formula & symmetry & functional & result \\
\hline
Sr2NbMoO6 & Fm-3m & r2SCAN & cell volume V (Z = 4) 522.0 Å³ \\
B5GaP6 & Cm & GFN1-xTB (tight binding) & cell volume V 327.3 Å³; number of formula units Z 2; volume per atom 13.64 Å³ \\